With DFT-r2SCAN, we obtain for a (0001)-oriented η-Hf3N2 surface (slab: large) an energy of fluorine adsorption with the regularized-restored SCAN (r²SCAN) functional of -2.94 eV.